ScTiFe2 (space group P4/mmm) | OFR2 | conventional cell volume 54.14 Å³ | number of formula units Z 1
B<sub>2</sub>O<sub>3</sub> (space group P6<sub>3</sub>/mcm, No. 193) | r²SCAN | volume of the unit cell (Z = 2) 116.6 Å³ | volume per atom 11.66 Å³
VTaMnGe (space group F-43m, No. 216) | SOGGA | unit-cell volume (16 atoms) 217.5 Å³ | volume per atom 13.60 Å³
SiSe<sub>2</sub> (space group P2<sub>1</sub>/c, No. 14) | r2SCAN+rVV10 | unit-cell volume 650.2 Å³ | number of atoms in the cell 24 | volume per atom 27.09 Å³
ScIn2GaN4 (space group Cm) | PET-OMAD-S (machine-learned potential) | conventional cell volume 225.6 Å³ | number of formula units Z 2
PbAl<sub>2</sub>ZrO<sub>6</sub> (space group Imm2, No. 44) | MACE-MPA-0+D3(BJ) (machine-learned potential) | unit cell volume (20 atoms) 215.2 Å³
NaHg<sub>2</sub>InBr<sub>4</sub> (space group P1, No. 1) | r2SCAN+rVV10 | volume of the unit cell 262.6 Å³ | number of formula units Z 1
Cd<sub>4</sub>AsSe<sub>2</sub>I (space group I-4, No. 82) | PBEsol | cell volume V (16 atoms) 482.5 Å³
InGaAl2Sb4 (space group P-4m2) | r²SCAN | unit cell volume (8 atoms) 245.6 Å³ | volume per atom 30.70 Å³
4H hexagonal Ag | r²SCAN | unit cell volume 69.24 Å³ | number of atoms in the cell 4
AgCuZnSiS<sub>4</sub> (space group I-4, No. 82) | HSE03+SOC | unit-cell volume 314.8 Å³ | number of atoms in the cell 16
Mg<sub>2</sub>Y<sub>3</sub>In (space group P-3m1, No. 164) | PBEsol | unit cell volume (6 atoms) 156.0 Å³
rock-salt PbSe (space group Fm-3m, No. 225) | PET-OMat-S (machine-learned potential) | cell volume V (8 atoms) 240.3 Å³
Ba6Sb2N (space group Cmce) | r2SCAN+rVV10 | cell volume (Z = 4) 1462 Å³
Al7P4Sb3 (space group R3) | vdW-DF2 | volume of the unit cell (hexagonal axes) 1075 Å³ | number of atoms in the cell 42 | volume per atom 25.59 Å³
BC8 Si | vdW-DF3-opt1 | cell volume V (16 atoms) 293.2 Å³ | volume per atom 18.32 Å³
HfTiSe<sub>3</sub> (space group P2<sub>1</sub>/m, No. 11) | r2SCAN+rVV10 | unit cell volume (Z = 2) 217.6 Å³
WMo<sub>2</sub> (space group Fmmm, No. 69) | PET-OMAD-S (machine-learned potential) | volume of the unit cell (12 atoms) 185.6 Å³ | volume per atom 15.47 Å³
Sr<sub>2</sub>ZrTiO<sub>6</sub> (space group I4/m, No. 87) | r²SCAN | unit cell volume 258.0 Å³ | number of formula units Z 2
NiPtBi<sub>4</sub> (space group P2<sub>1</sub>/c, No. 14) | r2SCAN+rVV10 | cell volume 290.0 Å³ | number of atoms in the cell 12
pseudo-hollandite TlCr<sub>5</sub>Se<sub>8</sub> | rVV10 | volume of the conventional unit cell (28 atoms) 602.6 Å³ | volume per atom 21.52 Å³
NaGe<sub>2</sub> (space group P-3m1, No. 164) | PBEsol | unit cell volume 69.83 Å³ | number of formula units Z 1
MgAl<sub>2</sub>SnO<sub>6</sub> (space group R32, No. 155) | PBE | cell volume (hexagonal axes) 295.5 Å³ | number of atoms in the cell 30 | volume per atom 9.850 Å³
EuY (space group R3m, No. 160) | r²SCAN | unit cell volume (hexagonal axes, Z = 9) 658.6 Å³
AlOCl (space group P4<sub>2</sub>/nmc, No. 137) | r²SCAN | cell volume 187.4 Å³ | number of atoms in the cell 12
Al<sub>2</sub>PAs (space group Cm, No. 8) | r²SCAN | unit-cell volume 173.5 Å³ | number of formula units Z 2 | volume per atom 21.68 Å³
wolframite-type ScNbO<sub>4</sub> | r²SCAN | conventional cell volume 139.7 Å³ | number of atoms in the cell 12 | volume per atom 11.64 Å³
InGa<sub>2</sub>AlSb<sub>4</sub> (space group Cm, No. 8) | PET-OMAD-S (machine-learned potential) | unit cell volume 482.0 Å³ | number of formula units Z 2
HfSnS<sub>4</sub> (space group Imma, No. 74) | PBEsol | unit cell volume (Z = 4) 548.7 Å³
Ca<sub>2</sub>Au<sub>3</sub>Sb (space group Pmm2, No. 25) | r²SCAN | volume of the unit cell 139.6 Å³ | number of formula units Z 1
CeNi<sub>2</sub>B<sub>2</sub>C (space group I4/mmm, No. 139) | r²SCAN | unit-cell volume 133.3 Å³ | number of formula units Z 2 | volume per atom 11.11 Å³
Sn<sub>2</sub>Si<sub>8</sub>GeC (space group Cm, No. 8) | PET-OMat-S (machine-learned potential) | conventional cell volume (24 atoms) 503.6 Å³